Computed values

Calculations on LiGdCu2P2 (P-3m1) with DFT (r2SCAN) yield a Gd 5d partial density of states at the Fermi level per eV per Gd atom of 0.091, a Gd 4f partial density of states at the Fermi level per eV per Gd atom of 0.006, a Cu 3d partial density of states at the Fermi level per eV per Cu atom of 0.024 and a P 3p partial density of states at the Fermi level per eV per P atom of 0.056.

Calculations on BaSr2Al5 (P63/mmc) with DFT (r2SCAN) yield a real relative permittivity (n² − k²) at 633 nm of -2.2 and an imaginary relative permittivity (2nk) at 633 nm of 21.

Calculations on Y2Co2B2CN (P4mm) with DFT (r2SCAN) yield a plasma frequency of 2.86 eV, an rms electron group velocity at EF of 2.93 ×10⁵ m/s, a ρ0λ product of 19.0 ×10⁻¹⁶ Ω m², a minimum plasma energy ħω_p of 1.74 eV, a maximum plasma energy ħω_p of 3.27 eV and a resistivity–mean free path product along the best axis of 14.2 ×10⁻¹⁶ Ω m².

With DFT (r2SCAN), we obtain for LiYSe2 (R-3m) a m* of holes parallel to the (001) plane of 1.9 m0 and an effective hole mass along the crystallographic c axis of 0.35 m0.

Calculations on La4RuIn (F-43m) with DFT (r2SCAN) yield a cell volume per atom of 30.0 Å3/atom.

With DFT (r2SCAN), we obtain for Y5Tl3 (P6_3/mcm) an Y 4d partial density of states at the Fermi level per eV per Y atom of 1.14, a Tl 6s partial density of states at the Fermi level per eV per Tl atom of 0.017 and a Tl 6p partial density of states at the Fermi level per eV per Tl atom of 0.84.

With DFT (r2SCAN), we obtain for Co5Pd3 (I4/mmm) a formation enthalpy of 0.05 eV atom⁻¹.

With DFT (r2SCAN), we obtain for Ti6C2O2N (C2/m) a reflectance at 450 nm of 49 %, a reflectance at 550 nm of 57 %, a reflectance at 633 nm of 59 % and a reflectance at 650 nm of 60 %.